Computed values

Task: estimate the r2SCAN meta-GGA result for ZnMgS2 [Pna21] (600 K).
Answer: median mean free path of heat carriers 74 nm, median speed of heat-carrying phonons 2.7 km/s and median relaxation time of heat-carrying phonons 24 ps